First-principles data

With DFT (PBE), we obtain for Ho<sub>3</sub>Cr<sub>3</sub>GeSi<sub>5</sub> in Imm2 a cell volume (48 atoms) of 805.0 Å³.